Calculated properties

compound	symmetry	functional	remark	result
beta-iron monoboride	Pnma, no. 62	DFT (PBE)	-	cell volume V 64.25 Å³; number of formula units Z 4
GeMnO4	Cmmm, no. 65	DFT (PBE)	not the ground state	cell volume V (Z = 2) 115.8 Å³
NaInO	F-43m	DFT (PBE)	-	cell volume V 230.1 Å³; number of formula units Z 4
Al2IrPtSr	P4/nmm, no. 129	DFT (r2SCAN)	-	cell volume V (Z = 2) 193.4 Å³
ZrSiO4	I41/amd	r²SCAN+rVV10	-	cell volume V (Z = 4) 261.1 Å³; volume per atom 10.88 Å³
Cd4S2SeTe	Cm, no. 8	Stillinger-Weber (force field)	-	cell volume V 442.6 Å³; number of formula units Z 2
lead zirconate (PbZrO3)	R3c, no. 161	BEEF-vdW	-	cell volume V (hexagonal axes, Z = 6) 446.8 Å³
CeSn3O8	Pm-3m	optPBE-vdW	-	cell volume V 145.4 Å³; number of atoms in the cell 12
gallium vanadate (GaVO4)	Cmcm, no. 63	DFT-LDA	-	cell volume V (Z = 4) 269.1 Å³
AsBaCu	P6_3/mmc, no. 194	DFT-LDA	-	cell volume V 141.7 Å³; number of atoms in the cell 6
H6LaRh	R-3m, no. 166	SG4	-	cell volume V (hexagonal axes, Z = 3) 208.7 Å³
Li2PtO3	C2/m	SevenNet-l3i5 (machine-learned potential)	-	cell volume V 232.8 Å³; number of atoms in the cell 24; volume per atom 9.701 Å³
AgCu5Pt4	Pmmm, no. 47	DFT (PBEsol)	-	cell volume V 134.1 Å³; number of atoms in the cell 10
AgCs2NpO6	I4/mmm, no. 139	DFT (r2SCAN)	-	cell volume V 358.4 Å³; number of formula units Z 2; volume per atom 17.92 Å³
CaPdSi3	I4mm, no. 107	DFT (r2SCAN)	-	cell volume V 176.0 Å³; number of formula units Z 2; volume per atom 17.60 Å³
HPSr	R3m, no. 160	HSE06+D3	-	cell volume V (hexagonal axes, 9 atoms) 177.0 Å³; volume per atom 19.67 Å³
La9Ru2Sn3	P-3m1, no. 164	DFT (PBEsol)	-	cell volume V (14 atoms) 428.3 Å³; volume per atom 30.60 Å³
AgCa2Ga5	Cmcm, no. 63	PET-MAD-S 1.6 (machine-learned potential)	-	cell volume V 658.8 Å³; number of formula units Z 4
thallium pentasulfide (Tl2S5)	C2/m, no. 12	DFT (PBEsol)	-	cell volume V (14 atoms) 323.1 Å³
FeH5NaTh	Imm2, no. 44	DFT (r2SCAN)	-	cell volume V (Z = 2) 165.4 Å³
GeSi3TaZr3	Pm, no. 6	vdW-DF-cx	-	cell volume V 137.5 Å³; number of atoms in the cell 8
Cu2ZnSnS4	Fmm2	DFT-LDA	-	cell volume V (32 atoms) 613.2 Å³
CoFeMn10Ni8	I4/m, no. 87	DFT (PBEsol)	-	cell volume V (40 atoms) 467.4 Å³
CaCd2P2	P-3m1	r²SCAN+rVV10	-	cell volume V 110.5 Å³; number of formula units Z 1